According to RPBE, the (110) surface plane of tetragonal iron nickel boride Fe2NiB [I-4] has an adsorption energy of atomic hydrogen at the GGA-RPBE level of -0.47 eV, an adsorption energy of atomic sulfur at the GGA-RPBE level of -1.86 eV and a RPBE adsorption energy difference E_ads(H) − E_ads(S) of 1.39 eV.